[PBEsol] intermetallic Mn6Co7 [No. 166] (remark: doubtful: the run may have ended in a false, metastable or unconverged electronic or spin state): conventional cell volume (hexagonal axes, Z = 3) = 435.7 Å³
[HSE06] Ba2CoTeO6 [No. 12]: volume of the conventional unit cell (60 atoms) = 834.6 Å³, volume per atom = 13.91 Å³
[PET-OMat-S (machine-learned potential)] intermetallic CoCu8 [No. 139]: unit cell volume = 210.4 Å³, number of formula units Z = 2
[PBEsol+D3(BJ)] AlB3N4 [No. 215]: unit cell volume (8 atoms) = 55.11 Å³
[r²SCAN] chalcopyrite MgSiSb2: unit cell volume = 482.4 Å³, number of formula units Z = 4, volume per atom = 30.15 Å³
[rev-vdW-DF2] mercury oxide HgO [No. 5]: volume of the unit cell = 199.7 Å³, number of atoms in the cell = 12
[r²SCAN] TlSiI3 [R3c]: cell volume (hexagonal axes) = 1263 Å³, number of atoms in the cell = 30, volume per atom = 42.10 Å³
[r²SCAN] RbK3Hg4Sb4Te10Se2 [No. 6]: unit cell volume = 915.1 Å³, number of formula units Z = 1, volume per atom = 38.13 Å³